First-principles data

SrZr(PO4)2 in C2/m was studied in r²SCAN, where its formation energy from the elements equals -3.06 eV per atom.
In2Sc3P4N in No. 8 was studied in PET-OMAD-S (machine-learned potential), where its formation energy from the elements equals -0.83 eV per atom.
Within r²SCAN, intermetallic NiPt2Zn in No. 123 is found to have a formation energy from the elements of -0.34 eV per atom.
Within GGA-PBEsol, CaSnAs2 in I-42d is found to have a formation energy from the elements of -0.46 eV per atom.
Within PET-MAD-S 1.6 (machine-learned potential), orthorhombic Ga2Se3 is found to have a formation energy from the elements of -0.70 eV per atom. In the lab, Ga2Se3 (phase not stated) shows a formation enthalpy of -406 kJ/mol.
Within MACE-MPA-0+D3(BJ) (machine-learned potential), Rb2NaAgTiTe4 in No. 21 is found to have a formation energy from the elements of -0.75 eV per atom.
intermetallic LaMg5 in No. 216 was studied in r2SCAN+SOC, where its formation energy from the elements equals -0.03 eV per atom.
Within r²SCAN, the yttrium palladium selenide Y4PdSe3 in No. 65 is found to have a formation energy from the elements of -1.73 eV per atom.